formula; space group; method; result
Ga3NiSc3Ge2; P-62m; SevenNet-0 (machine-learned potential); unit cell volume (Z = 1) 151.8 Å³
AuCoBa2N; P4/mmm; DFT (r2SCAN); "volume of the unit cell 119.1 Å³; number of formula units Z 1; volume per atom 23.83 Å³"
PdRb2C2; P-3m1; r²SCAN+rVV10; volume of the unit cell (5 atoms) 129.2 Å³
Sn4V3Ta; Amm2; PET-OMat-S (machine-learned potential); "unit cell volume (16 atoms) 327.5 Å³; volume per atom 20.47 Å³"
Pb3SeTe2; P-3m1; DFT (LDA); "unit cell volume 183.5 Å³; number of formula units Z 1; volume per atom 30.58 Å³"
InYS2; R3m; HISS; "unit cell volume (hexagonal axes) 311.5 Å³; number of atoms in the cell 12"
In3AlN3As; P3m1; hybrid DFT (HSE06); "cell volume 135.7 Å³; number of formula units Z 1"
CoFe5; P2/m; DFT-PBEsol; volume of the unit cell (Z = 1) 65.73 Å³
Bi2CaSrBa2Br2; R3m; rev-vdW-DF2; "cell volume V (hexagonal axes) 1007 Å³; number of formula units Z 3"
tetragonal spinel LiZnNbO4; P4322; revPBE+D3; "volume of the unit cell 308.8 Å³; number of formula units Z 4; volume per atom 11.03 Å³"
NbAlO4; Cm; hybrid DFT (HSE06); "volume of the unit cell (Z = 4) 285.8 Å³; volume per atom 11.91 Å³"
MgLi4GeO4; C2/m; DFT-PBEsol; "conventional cell volume (Z = 2) 185.9 Å³; volume per atom 9.294 Å³"
BiEu2As; P6_3/mmc; DFT (r2SCAN); cell volume (Z = 2) 255.8 Å³
Tl3NbSe4; I-43m; r²SCAN+rVV10; volume of the unit cell (16 atoms) 485.3 Å³
Ir6VTi5; Immm; PET-OMat-S (machine-learned potential); "conventional cell volume 357.6 Å³; number of atoms in the cell 24"
Sn3Zr2Se10; C2/m; PET-OMat-S+D3(BJ) (machine-learned potential); "cell volume V 758.1 Å³; number of formula units Z 2"
Cd4Mg3S5Se2; R3m; DFT-PBEsol; unit cell volume (hexagonal axes, 42 atoms) 1040 Å³
Sn5Ru8Nb3Sr2Na; P4/mmm; r²SCAN+rVV10; unit cell volume (Z = 1) 388.7 Å³
NbSnGe2; Pmc2_1; PET-OMat-S (machine-learned potential); volume of the unit cell (8 atoms) 160.2 Å³
BaSe3; C2/m; DFT (r2SCAN); "volume of the conventional unit cell 236.6 Å³; number of atoms in the cell 8"
Hg3PtBa4; Im-3m; DFT-PBEsol; cell volume V (Z = 2) 509.3 Å³
PbPtRh3Sb3; P3m1; DFT-PBEsol; "unit cell volume 156.2 Å³; number of formula units Z 1"
Cd3Mg2S5; R-3m; DFT-PBEsol; cell volume (hexagonal axes, 30 atoms) 564.4 Å³
AlGa2In2N5; R3m; CAM-B3LYP+SOC; "unit cell volume (hexagonal axes, 30 atoms) 382.0 Å³; volume per atom 12.73 Å³"